HfAlC2 (P4/mmm) | PET-OMAD-S (machine-learned potential) | unit cell volume 45.01 Å³ | number of atoms in the cell 4 | volume per atom 11.25 Å³
AgAu₂In intermetallic (No. 123) | PBEsol | volume of the unit cell (4 atoms) 71.49 Å³